Task: estimate the r²SCAN+rVV10 with HSE06 band edges result for Im-3m Cs(110) on R-3m SrCN2(01-12) (remark: this method failed a lab check: a barrier's change between two metals on one substrate).
Answer: electron barrier 0.62 eV and hole barrier 3.78 eV

Task: estimate the r²SCAN+rVV10 with HSE06 band edges result for the TiSi(001) [Pnma]/ZrSe₂(0001) [P3̄m1] contact (remark: this method failed a lab check: a barrier's change between two metals on one substrate).
Answer: electron barrier 0.16 eV and hole barrier 0.69 eV

Q: What does r²SCAN+rVV10 with HSE06 band edges give for the Ta(110) [Im3̄m]/GeS(100) [Pnma] contact (remark: this method failed a lab check: a barrier's change between two metals on one substrate)?
A: The electron barrier is 1.61 eV and the hole barrier is 0.0788 eV.

Task: estimate the r²SCAN+rVV10 with HSE06 band edges result for the TiSi₂(010) [Cmcm]/As₂Te₃(201) [C2/m] contact (remark: this method failed a lab check: a barrier's change between two metals on one substrate).
Answer: electron barrier 0.384 eV and hole barrier 0.282 eV

Task: estimate the r²SCAN result for Al in place of Si at the interface of CoSi2(001) on Si(001), with half a plane of Co (1.69×10¹⁴ per cm²) (remark: an idealized interface; this method failed its lab check).
Answer: electron barrier 0.62 eV and hole barrier 0.16 eV

Task: estimate the r²SCAN+rVV10 with HSE06 band edges result for the Ba₂Nb₅O₉(001) [P4/mmm]/LiCl(100) [Fm3̄m] contact (remark: this method failed a lab check: a barrier's change between two metals on one substrate).
Answer: electron barrier 3.25 eV and hole barrier 4.64 eV

Q: What does r²SCAN with HSE06 band edges give for Hf₂Cu/GaN(0001) (remark: this method failed its lab check)?
A: The electron barrier is 1.71 eV and the hole barrier is 1.45 eV.

Task: estimate the r²SCAN with hybrid band edges result for the MgO₀.₈₆N₀.₁/GaAs interface (remark: a learned potential made the glass; this method failed its lab check).
Answer: electron barrier 1.201 eV and hole barrier 1.752 eV